At the r2SCAN level, ruthenium-99 Mössbauer spectra of Mn8Ru (space group I4/mmm) shows a Ru isomer shift δ (vs. Ru metal) of -0.08 mm/s, a quadrupole coupling eQV_zz at the Ru site of -0.26 mm/s, a ruthenium electric field gradient (V_zz) of -3.40 ×10²¹ V/m² and a η of the EFG at Ru of 0.00. According to r2SCAN+rVV10, C9H8N2O6 (space group P-1) has an E_hull of 308 meV per atom, a crystal binding energy relative to isolated atoms of 5.00 eV atom⁻¹ and a density of 1.71 g/cm^3. At the r2SCAN+rVV10 level, TiVSe4 (space group C2/m) shows a titanium electric field gradient (V_zz) of -3.07 ×10²¹ V/m², a η of the EFG at Ti of 0.50, a Ti quadrupolar coupling constant C_Q (absolute value) of 18.4 MHz, a maximum titanium nuclear quadrupole resonance (NQR) frequency of 3.83 MHz, a vanadium electric field gradient (V_zz) of 3.05 ×10²¹ V/m² and a η of the EFG at V of 0.39. At the r2SCAN level, Nb2FeCoIr2Zn2 (space group P-4m2) shows a η of the EFG at Co of 0.43, a zinc electric field gradient (V_zz) of 0.25 ×10²¹ V/m² and a η of the EFG at Zn of 0.15. According to r2SCAN+U+rVV10, MgNbOF5·4H2O (space group P2_1) has a ΔH_f of -2.0 eV atom⁻¹. At the r2SCAN level, Pd5Cu5B2 (space group F-43m) shows an average vibrational frequency of the palladium atoms of 143 1/cm, an average vibrational frequency of the copper atoms of 157 1/cm and an average vibrational frequency of the boron atoms of 416 1/cm. According to r2SCAN+U, monoclinic Ba2CoSi2O7 has a barium electric field gradient (V_zz) of -6.30 ×10²¹ V/m², a η of the EFG at Ba of 0.63, a Ba quadrupolar coupling constant C_Q (absolute value) of 36.0 MHz, a maximum barium nuclear quadrupole resonance (NQR) frequency of 19.1 MHz, a cobalt electric field gradient (V_zz) of -4.44 ×10²¹ V/m² and a η of the EFG at Co of 0.62. At the r2SCAN+rVV10 shifted to the HSE06 gap level, ThCl4 (space group I41/amd) shows a photon energy hν at the 1 per micron onset of direct absorption of 5.53 eV, a calculated blueshift of the absorption onset from the bandgap of 0.21 eV, a photon energy hν at the 10 per micron onset of direct absorption of 5.78 eV, a coefficient of direct absorption for 589 nm light of 0.00 per μm and an ideal solar cell efficiency for a 0.5 μm thick absorber with direct absorption only of 0.0 %. At the r2SCAN level, EuMnSbF (space group P4/nmm) (at 300 K) shows a lattice thermal conductivity along the a axis within a single 100 nm grain of 3.1 W/mK, a lattice thermal conductivity κ_L of an individual 100 nm crystallite along the b axis of 3.1 W/mK and an intragrain lattice thermal conductivity along c for a grain size of 100 nm of 2.1 W/mK. According to r2SCAN, KYBeF6 (space group P21/m) has a highest lattice vibrational frequency of 929 1/cm, a frequency of the uppermost LO branch as q → 0 of 929 1/cm, an average phonon frequency ⟨ω⟩ of 312 1/cm, a Debye temp. (from avg. phonon frequency) of 598 K, a largest gap in the phonon spectrum of 153 1/cm and a zero-point energy (ZPE) of 58.0 meV per atom. At the PBEsol+DMFT level, TiAgCoCu (space group Pmmm) shows a max. long-lived d moment (PM state) of 0.255 μB, a largest instantaneous d-shell magnetic moment of 1.664 μB and a quasiparticle mass enhancement of 1.281. At the r2SCAN level, TlAgS (space group Pnma) shows an average electron effective mass of 0.37 m_0. At the r2SCAN level, AgAlGeO4 (space group I-4) (at 600 K) shows a force from third-order IFCs as % of that from second-order IFCs at classical thermal displacements of 22, a 100 × τ_4ph⁻¹/τ_total⁻¹ for heat-carrying modes of 25 and a percent of lattice heat conduction due to interband phonon tunneling of 26. According to r2SCAN + SOC, mobile electrons in orthorhombic silver indium selenide (remark: The undoped crystal's own electrons and holes change the coefficient by 10 μV/K or more up to 10¹⁸ per cm³ at 900 K, and the second set's often at heavier doping and lower temperature too. Those values hang on the gap, and on giving electrons and holes the same relaxation time. r2SCAN usually makes a gap too narrow. HSE06 gives these bands a gap of 0.99 eV) has a maximum power factor per unit relaxation time (PF/τ) at 300 K of 1.0 ×10¹⁰ W/(m K² s), a maximum power factor per unit relaxation time (PF/τ) at 600 K of 2.8 ×10¹⁰ W/(m K² s) and a maximum power factor per unit relaxation time (PF/τ) at 900 K of 5.2 ×10¹⁰ W/(m K² s). At the PBEsol level, Ba2AuCu (space group Fm-3m) shows a B_0 of 34 GPa. According to r2SCAN, Zr4C2Te (space group R-3m) has a ΔH_f of -0.8 eV atom⁻¹.